When MnZn<sub>5</sub>In<sub>11</sub>AlSn<sub>6</sub>Sb<sub>24</sub> (P1) is calculated with r²SCAN, the conventional cell volume (Z = 1) is 1596 Å³. We ran MACE-MPA-0 (machine-learned potential) on L10 NiPd (P4/mmm) and found that its conventional cell volume is 26.76 Å³ and its number of atoms in the cell is 2. We ran SevenNet-0 (machine-learned potential) on ZrSe (Cmcm) and found that its conventional cell volume is 164.4 Å³ and its number of formula units Z is 4. We ran EAM (force field) on Ta<sub>7</sub>Co<sub>6</sub> intermetallic (R-3m) and found that its conventional cell volume (hexagonal axes, Z = 3) is 569.2 Å³ and its volume per atom is 14.59 Å³. When GaAl<sub>2</sub>BP<sub>4</sub> (P3m1) is calculated with PET-MAD-S 1.6 (machine-learned potential), the conventional cell volume (8 atoms) is 146.0 Å³. We ran r²SCAN on the aluminum titanium oxide Al<sub>2</sub>TiO<sub>5</sub> (C2/c) and found that its conventional cell volume (32 atoms) is 292.5 Å³. When CH<sub>5</sub>PO (C2/m) is calculated with HSE06+D3, the conventional cell volume (32 atoms) is 321.3 Å³. When HfZr2Ni3 (P4/mmm) is calculated with r²SCAN, the conventional cell volume (6 atoms) is 96.68 Å³. When CaMn<sub>2</sub>Al<sub>2</sub> intermetallic (I4/mmm) is calculated with r²SCAN, the conventional cell volume (10 atoms) is 200.5 Å³. We ran r2SCAN+U on Ni<sub>5</sub>Cr(PO<sub>4</sub>)<sub>6</sub> (R3) and found that its conventional cell volume (hexagonal axes) is 1258 Å³ and its number of atoms in the cell is 108. When SnPbCd<sub>2</sub>SeTe<sub>3</sub> (Pm) is calculated with r²SCAN, the conventional cell volume is 275.5 Å³ and the number of formula units Z is 1. We ran r²SCAN on La<sub>2</sub>TeI<sub>2</sub> (R-3m) and found that its conventional cell volume (hexagonal axes, 15 atoms) is 605.9 Å³. When Sr2MgBi2 (Cmc21) is calculated with HSE, the conventional cell volume is 717.7 Å³ and the number of formula units Z is 4. When LiCaAlF<sub>6</sub> (LiCAF) is calculated with vdW-DF, the conventional cell volume is 224.6 Å³, the number of formula units Z is 2 and the volume per atom is 12.48 Å³. We ran r²SCAN on FH<sub>2</sub>K<sub>2</sub>Rb (I4/mmm) and found that its conventional cell volume is 268.6 Å³ and its number of formula units Z is 2. We ran SevenNet-0 (machine-learned potential) on the indium aluminum cadmium oxide InAlCdO<sub>4</sub> (R3m) and found that its conventional cell volume (hexagonal axes, 21 atoms) is 267.4 Å³. We ran CHGNet 0.3.0 (machine-learned potential) on Ti<sub>3</sub>SiO<sub>8</sub> (C2/m) and found that its conventional cell volume is 238.9 Å³ and its number of formula units Z is 2. When Ge<sub>7</sub>As<sub>5</sub> (Pbam) is calculated with r²SCAN, the conventional cell volume is 1416 Å³ and the number of formula units Z is 4. We ran r²SCAN on the aluminum copper sulfide AlCuS<sub>2</sub> (R-3m) and found that its conventional cell volume (hexagonal axes) is 221.4 Å³ and its number of formula units Z is 3. We ran r²SCAN on Ta<sub>6</sub>CoSn<sub>2</sub> intermetallic (P-62m) and found that its conventional cell volume is 161.5 Å³ and its number of formula units Z is 1. We ran GGA-PBEsol on Hf<sub>3</sub>Zr<sub>3</sub>GeSi<sub>2</sub> (P-62m) and found that its conventional cell volume is 171.8 Å³ and its number of formula units Z is 1. When double perovskite LiLa<sub>2</sub>NbO<sub>6</sub> is calculated with r2SCAN+rVV10, the conventional cell volume is 254.1 Å³ and the number of atoms in the cell is 20. When the gold tantalum telluride Au<sub>3</sub>TaTe<sub>4</sub> (P-43m) is calculated with r²SCAN, the conventional cell volume (Z = 1) is 248.5 Å³. We ran MACE-MPA-0 (machine-learned potential) on the strontium oxide Sr<sub>4</sub>O<sub>3</sub> (P-43m) and found that its conventional cell volume is 195.0 Å³ and its number of formula units Z is 1.